Calculated properties

Sc4SbS3 (No. 194), (10-10) surface plane, outermost layer Sc2SbS2, subsurface Sc4S2 / r²SCAN / E_surf 1.10 J/m^2
TiPd5Zn (No. 123) / HSE / atomic volume 15.5 Å³ per atom